Q: What does r2SCAN+rVV10 give for CoNi (Pm-3m)?
A: The unit cell volume (2 atoms) is 21.68 Å³.

Q: What does DFT (r2SCAN) give for TiGe$_7$O$_{16}$ (No. 3)?
A: The cell volume is 222.5 Å³ and the number of atoms in the cell is 24.